InScY2N4 (P2/m, #10) by PET-MAD-S 1.6 (machine-learned potential) -> unit cell volume 106.5 Å³, number of formula units Z 1, volume per atom 13.31 Å³
Rh5V (Cmmm, #65) by r2SCAN -> unit cell volume (12 atoms) 162.5 Å³, volume per atom 13.54 Å³
RhIn2 (Fm-3m) by r2SCAN -> cell volume 252.5 Å³, number of atoms in the cell 12
SnSb2O4 (R-3m, #166) by r2SCAN+D3(BJ) -> cell volume (hexagonal axes) 329.9 Å³, number of formula units Z 3, volume per atom 15.71 Å³
MgI2 (P3m1, #156) by r2SCAN+D3(BJ)+SOC -> unit cell volume (Z = 3) 310.1 Å³
RuSrTeO6 (P312, #149) by r2SCAN -> conventional cell volume 127.5 Å³, number of formula units Z 1, volume per atom 14.17 Å³
Ni2Pt3PdFe2 (Pmmm, #47) by PBEsol -> unit cell volume 105.0 Å³, number of atoms in the cell 8, volume per atom 13.12 Å³
BiKO2 (R-3m, #166) by PBEsol -> cell volume V (hexagonal axes, Z = 3) 206.2 Å³